Calculated properties

1. C₂CuGeMo₄ in P-6m2: MACE-MPA-0 (machine-learned potential) unit cell volume 103.5 Å³, number of formula units Z 1
2. Al₅As₅InP in R3: DFT-r2SCAN volume of the conventional unit cell (hexagonal axes) 837.9 Å³, number of atoms in the cell 36
3. CaYIr in F-43m: DFT-r2SCAN unit cell volume 312.2 Å³, number of formula units Z 4, volume per atom 26.02 Å³
4. cubic antiperovskite Ca₃OSn: AM05 volume of the conventional unit cell (Z = 1) 109.6 Å³
5. BaMnO₆SrV in F-43m: TM (remark: doubtful) conventional cell volume (40 atoms) 464.0 Å³
6. CuGaIrTi in F-43m: DFT-PBEsol unit cell volume 220.5 Å³, number of formula units Z 4
7. CsLaS2 in R3m: DFT-PBEsol conventional cell volume (hexagonal axes, Z = 3) 378.6 Å³
8. Ca₂CdO₆Te in Fm-3m: DFT-PBEsol volume of the conventional unit cell 539.0 Å³, number of atoms in the cell 40
9. Sc₄Si₄Y in P2₁2₁2₁: DFT-r2SCAN unit cell volume 709.9 Å³, number of atoms in the cell 36
10. HfPtS2Se2 in Pm: PBE+D3(BJ) unit cell volume 125.7 Å³, number of atoms in the cell 6
11. Te₄Zr₅ in I4/m: DFT-PBEsol unit-cell volume (18 atoms) 437.5 Å³
12. BaLiSb in P-6m2: DFT-PBE unit-cell volume 96.63 Å³, number of formula units Z 1
13. KCeAgSe3 in P21/m: r2SCAN+rVV10 cell volume V (Z = 2) 340.8 Å³
14. Mo2WAl in Imm2: PET-MAD-S 1.6 (machine-learned potential) volume of the conventional unit cell (Z = 2) 124.4 Å³, volume per atom 15.55 Å³
15. Au₆Pd in P4/mmm: r2SCAN+rVV10 unit cell volume (Z = 1) 126.9 Å³
16. Pt8Pb in I4/mmm: SevenNet-l3i5 (machine-learned potential) volume of the conventional unit cell 298.7 Å³, number of atoms in the cell 18
17. CMoNTi in P4mm: HSEsol+SOC volume of the unit cell (Z = 2) 76.95 Å³, volume per atom 9.619 Å³
18. Ca₂NiPdZn in Imm2: optB86b-vdW unit-cell volume 199.1 Å³, number of atoms in the cell 10
19. Ag₂Ba₂Se₃ in R-3m: r2SCAN+rVV10 unit-cell volume (hexagonal axes) 607.3 Å³, number of formula units Z 3
20. Mo3TiV2C6 in P3m1: DFT-HSE06 unit cell volume 115.2 Å³, number of atoms in the cell 12
21. BrGd₂IP in P3m1: r2SCAN+rVV10 cell volume V (Z = 1) 147.3 Å³, volume per atom 29.46 Å³
22. CrNbN in P4/nmm: DFT-r2SCAN volume of the unit cell 67.86 Å³, number of atoms in the cell 6
23. O₄Pb₂Si in I4/mmm: WC unit-cell volume 178.3 Å³, number of atoms in the cell 14
24. H₄KN₂Tl in Pm: DFT (LDA) cell volume V 98.33 Å³, number of formula units Z 1